Simulation summary

Si_Al in Ag2GaAlS4 in I-4 (under the most favorable growth conditions for the defect) was studied in r2SCAN with HSE06 band edges, where its E_form (E_F at midgap) equals 0.42 eV.
Se_i in Cd3Se2S in Cc (under the most favorable growth conditions for the defect) was studied in r2SCAN+rVV10 with HSE06 band edges, where its E_form (E_F at midgap) equals 1.72 eV.
I_Se in Ga2SbSe4 in P4/nnc (under the most favorable growth conditions for the defect) was studied in r2SCAN+rVV10 with HSE06 band edges, where its E_form (E_F at midgap) equals 1.47 eV.
Cl_O in UO2Cl2 in Pnma (4c position, (x, y, z) = (0.3, 0.25, 0.94), μ_i fixed by equilibrium with the crystal's decomposition products) was studied in r2SCAN with HSE06 band edges, where its E_form (E_F at midgap) equals 0.53 eV.
Within r2SCAN with HSE06 band edges, O_i in Bi2SiO5 in Cmc2_1 (under the most favorable growth conditions for the defect) (remark: further charges may be stable) is found to have an E_form (E_F at midgap) of 1.94 eV.
Within r2SCAN with HSE06 band edges, Cl on O's site in Mg3ZnO4 in P-43m (in the growth that favours it most) (remark: further charges may be stable) is found to have an E_form (E_F at midgap) of 0.41 eV.
C_B in γ-orthorhombic B (4g site at (0.15, 0.23, 0), under growth conditions most favorable to the defect) was studied in r2SCAN with HSE06 band edges (remark: further charges may be stable), where its E_form (E_F at midgap) equals 1.72 eV.
V_O in Ag2Ti4O9 in C2/m (4i site at (0.48, 0, 0.14), in equilibrium with the host's decomposition products) was studied in r2SCAN with HSE06 band edges, where its E_form (E_F at midgap) equals 3.34 eV.
V_Se in Cu3GaAl2Se6 in C2 (Wyckoff 4c, x = 0.08, y = 0.12, z = 0.17, in the chemical potential limit that most favors the defect) was studied in r2SCAN with HSE06 band edges, where its E_form (E_F at midgap) equals 2.20 eV.
Al on Be's site in Zn3BeTe4 in P-43m (in the growth that favours it most) was studied in r2SCAN+rVV10 with HSE06 band edges, where its E_form (E_F at midgap) equals 0.49 eV.
Within r2SCAN+rVV10 with HSE06 band edges, Ba_Ca in BaCa5Te6 in C2/m (4g site at (0, 0.33, 0), under growth conditions most favorable to the defect) is found to have an E_form (E_F at midgap) of 0.31 eV.
Within r2SCAN with HSE06 band edges, Ca vacancy in gamma-Ca2SiO4 in Pnma (site 4a at 0 0 0, in the growth that favours it most) (remark: further charges may be stable) is found to have an E_form (E_F at midgap) of 1.39 eV.
Interstitial H in ZrS2 in P63mc (in the growth that favours it most) was studied in r2SCAN+rVV10 with HSE06 band edges (remark: further charges may be stable), where its E_form (E_F at midgap) equals 0.74 eV.
Within r2SCAN with HSE06 band edges, H_i in half-Heusler ScPtSb (under the most favorable growth conditions for the defect) is found to have an E_form (E_F at midgap) of 1.77 eV.
Within r2SCAN with HSE06 band edges, H_i in AgAsTeO6 in P-31c (chemical potentials set by the host's decomposition products) (remark: further charges may be stable) is found to have an E_form (E_F at midgap) of 0.76 eV.
Bi_I in Sr4BiI5 in C2/m (Wyckoff 2c, x = 0, y = 0, z = 0.5, in the chemical potential limit that most favors the defect) was studied in r2SCAN+rVV10 with HSE06 band edges, where its E_form (E_F at midgap) equals 1.25 eV.
Br on S's site in TiS3 in P21/m (site 2e at 0.74 0.25 0.45, in the growth that favours it most) was studied in r2SCAN+rVV10 with HSE06 band edges (remark: further charges may be stable), where its E_form (E_F at midgap) equals 1.29 eV.
Sn_Pb in Ca2Pb in Pnma (under the most favorable growth conditions for the defect) was studied in r2SCAN with HSE06 band edges, where its E_form (E_F at midgap) equals 0.01 eV.
A Pr-on-Ag substitution in In2Ag2Se3S in No. 5 (at the defect's most favorable μ limit) was studied in r2SCAN+rVV10 with HSE06 band edges (remark: further charges may be stable), where its E_form (E_F at midgap) equals 2.00 eV.
Se_S in IrSiS in P2_1/c (under the most favorable growth conditions for the defect) was studied in r2SCAN with HSE06 band edges, where its E_form (E_F at midgap) equals 0.16 eV.
Va_O in Ca2V2O7 in C2/m (Wyckoff 2c, x = 0, y = 0, z = 0.5, in the chemical potential limit that most favors the defect) was studied in r2SCAN with HSE06 band edges (remark: further charges may be stable), where its E_form (E_F at midgap) equals -0.81 eV.
Within r2SCAN+rVV10 with HSE06 band edges, Mg_Cu in La3CuGeSe7 in P6_3 (under the most favorable growth conditions for the defect) (remark: further charges may be stable) is found to have an E_form (E_F at midgap) of 0.47 eV.
A vanadium-for-Sb substitution in BiSb3Te6 in R-3m (under the most favorable growth conditions for the defect) was studied in r2SCAN+rVV10 with HSE06 band edges, where its E_form (E_F at midgap) equals 0.53 eV.
Ba_Ga in GaAs (under the most favorable growth conditions for the defect) was studied in r2SCAN with HSE06 band edges, where its E_form (E_F at midgap) equals 3.52 eV.
Pd vacancy in Ca2PdO4 in Pbam (in equilibrium with the phases into which the crystal would decompose) was studied in r2SCAN with HSE06 band edges (remark: further charges may be stable), where its E_form (E_F at midgap) equals 5.03 eV.
Within r2SCAN with HSE06 band edges, N on O's site in CaBi2O4 in C2/c (site 8f at 0.22 0.18 0.16, in the growth that favours it most) is found to have an E_form (E_F at midgap) of 3.28 eV.
Within r2SCAN with HSE06 band edges, V_O in Bi3Ga5O12 in Ia-3d (under the most favorable growth conditions for the defect) (remark: further charges may be stable) is found to have an E_form (E_F at midgap) of 2.26 eV.
Sn on Bi's site in BiScO3 in C2/c (in the growth that favours it most) was studied in r2SCAN with HSE06 band edges, where its E_form (E_F at midgap) equals 1.30 eV.
V_O in Ta2Mo2O11 in R-3m (18h position, fractional coordinates 0.16, 0.84, 0.08, optimal growth conditions for forming this defect) was studied in r2SCAN+rVV10 with HSE06 band edges (remark: further charges may be stable), where its E_form (E_F at midgap) equals -0.18 eV.
Within r2SCAN with HSE06 band edges, Ta_In in ZnInGaO4 in R3m (under the most favorable growth conditions for the defect) (remark: further charges may be stable) is found to have an E_form (E_F at midgap) of -1.40 eV.
Li_i in anti-bixbyite Mg3P2 (under the most favorable growth conditions for the defect) was studied in r2SCAN with HSE06 band edges, where its E_form (E_F at midgap) equals -0.60 eV.
Within r2SCAN+rVV10 with HSE06 band edges, S_i in Sr3TeS2 in Immm (under the most favorable growth conditions for the defect) is found to have an E_form (E_F at midgap) of 1.67 eV.